DFT results

Compound; Space group; Functional; Result
cubic LaAgZn2; F-43m, cubic; DFT (r2SCAN); "ωp 3.81 eV; root-mean-square Fermi velocity 5.43 ×10⁵ m/s; ρ·λ 19.5 ×10⁻¹⁶ Ω m²"
tetragonal Fr2InBr5; I4mm, tetragonal; r2SCAN+rVV10; "mean Bader atomic volume of francium 43.8 Å3; mean Bader atomic volume of indium 17.1 Å3; mean Bader atomic volume of bromine 40.1 Å3"